Calculated properties

DFT-r2SCAN gives the (100) surface of NbV2O6 [P21] (remark: on (100), with the saddle 0.06 eV below the gas) a barrier to splitting gaseous H2O in r2SCAN of 0.00 eV.
DFT-r2SCAN gives L12 HoAl3(111) (remark: on (111), with the saddle 0.07 eV below the gas) a barrier to splitting gaseous H2O in r2SCAN of 0.00 eV.